DFT results

DFT-r2SCAN gives amorphous In32Sn30Ga23Zn15 oxide (remark: a learned potential made the glass) a DC dielectric constant of 16.7.
r²SCAN+rVV10 shifted to the HSE06 gap predicts that CdTeBr6 [C2/m] has an optical absorption edge at 1 μm⁻¹ (direct transitions only) of 2.87 eV, a computed optical absorption onset relative to Eg of 0.20 eV, an optical absorption edge at 10 μm⁻¹ (direct transitions only) of 2.91 eV, a coefficient of direct absorption for 589 nm light of 0.00 per μm and a theoretical maximum power conversion efficiency of a 0.5 μm thick solar cell from direct absorption of 5.6 %.
DFT-r2SCAN predicts that ZrTaGaC [P-6m2] has an optical absorption per unit volume of a small spherical particle in water between 400 and 700 nm of 14 μm²/μm³ and an optical absorption per unit volume of a small spherical particle in water between 700 and 1350 nm of 5.1 μm²/μm³.
r²SCAN+rVV10 shifted to the HSE06 gap gives GaAlBr4 [Pnna] a refractive index na at 589 nm of 2.05, a n (E ∥ b, λ = 589 nm) of 2.02 and a refractive index nc at 589 nm of 2.01.